First-principles data

| crystal | symmetry | functional | remark | result |
|---|---|---|---|---|
| UO₂Cl₂ | I4/mmm, No. 139 | r2SCAN meta-GGA | - | magnetic moment per formula unit 0.00 μB |
| Cr₂N | P3̄m1, No. 164 | DFT (PBEsol) | - | total magnetic moment 0.00 μB per formula unit |
| RhVO₄ | P4₃, No. 78 | r2SCAN meta-GGA | - | magnetic moment 0.00 μB per formula unit |
| NbCo₄Mo₅ | P4/mmm, No. 123 | DFT (PBEsol) | another spin order may be lower | magnetic moment per formula unit 0.76 μB |
| Sc₄CSb₂ | I4/mmm, No. 139 | r2SCAN meta-GGA | - | net magnetisation per formula unit 1.20 μ_B |
| UAg₂Si₂ | I4/mmm, No. 139 | PBEsol+SOC | another spin order may be lower | total magnetic moment 2.19 μB per formula unit |
| WMoCo₆ | P6̄m2, No. 187 | DFT (PBE) | other calculations of this phase find no net moment | net moment 1.84 μB/formula unit |
| Bi₂CoFeO₆ | P4mm, No. 99 | r2SCAN meta-GGA | - | magnetic moment 0.00 μB per formula unit |
| Cu₄TiS₄ | I4̄2m, No. 121 | r2SCAN meta-GGA | - | magnetic moment 0.00 μB/formula unit |
| VSnS₄ | P3m1, No. 156 | PBE+D3(BJ) | another spin order may be lower | total magnetic moment 1.00 μB/formula unit |
| NdMnIrSi₂ | I4̄m2, No. 119 | r2SCAN meta-GGA | 4f moments left out | net moment 0.00 μB/formula unit |
| Th₅SiBi₃ | P6₃/mcm, No. 193 | r2SCAN+rVV10 | - | net magnetic moment 0.00 μB/formula unit |
| Cu₂NiWS₆ | P6₃/mmc, No. 194 | r2SCAN+rVV10 | the magnetic order is undecided | total magnetic moment 0.00 μB/formula unit |
| L12 ZrPt3 | Pm-3m | r2SCAN meta-GGA | - | net moment 0.00 μB/formula unit |
| Sc₃GaO₆ | R3̄, No. 148 | PBE0 | - | net moment 0.00 μB/formula unit |
| BaMgSi | P4/nmm, No. 129 | DFT (PBE) | - | net magnetic moment 0.00 μB per formula unit |
| Co₂Fe₃Ni₂ | R3m, No. 160 | r2SCAN meta-GGA | another spin order may be lower | net moment per formula unit 12.89 μB |
| InNb₃O₉ | P2₁/m, No. 11 | r2SCAN meta-GGA | - | net magnetisation 0.00 μB per formula unit |
| TiP-type HfAs | P63/mmc | r2SCAN meta-GGA | - | net moment per formula unit 0.00 μB |
| BaCu₄N₂ | R3̄m, No. 166 | r2SCAN meta-GGA | - | net moment 0.00 μB/formula unit |
| Ca6RuO8 | Fm-3m | r2SCAN meta-GGA | - | net magnetisation per formula unit 0.00 μ_B |
| Mo2Co21B6 | Fm-3m | r2SCAN meta-GGA | - | net magnetisation 24.95 μB per formula unit |
| V₂Se₃Te | P6̄m2, No. 187 | SCAN+rVV10 | other calculations of this phase find no net moment | net moment per formula unit 2.05 μB |
| D022 VAl₃ | - | r2SCAN+D4 | - | total spin moment 0.00 μB/formula unit |